DFT results

Within r2SCAN meta-GGA, La$_2$Hf$_3$NTe$_2$ (#139) is found to have a magnetic moment per formula unit of 0.00 μB. C15 HfMo$_2$ was studied in PBE0, where its total magnetic moment equals 0.14 μB/formula unit. Within r2SCAN+rVV10, La$_4$BiSe$_3$ (#47) is found to have a total magnetic moment of 0.00 μB per formula unit. Within r2SCAN+U, Al4Mo6O15 (P1) is found to have a magnetic moment of 0.00 μB per formula unit.